Within r²SCAN+rVV10 shifted to the HSE06 gap, C10H8Dy2N4O14S (space group No. 15) (remark: 4f levels left out) is found to have an absorption threshold for vertical transitions at α = 1 μm⁻¹ of 4.56 eV, a calculated offset of the absorption onset above the band gap of 0.04 eV, an absorption threshold for vertical transitions at α = 10 μm⁻¹ of 4.67 eV, a direct optical absorption coefficient α at λ = 589 nm of 0.00 per μm and an ideal solar conversion efficiency of a 0.5 micron thick PV cell without phonon-assisted absorption of 0.0 %.
Ti2Br3Cl3 (space group No. 6) was studied in r²SCAN+U+rVV10, where its Vzz at the Ti nucleus equals -9.42 ×10²¹ V/m², its EFG asymmetry parameter η at the Ti site equals 0.08, its absolute value of the nuclear quadrupole coupling constant of titanium equals 56.3 MHz and its highest nuclear quadrupole resonance frequency of titanium equals 12.0 MHz.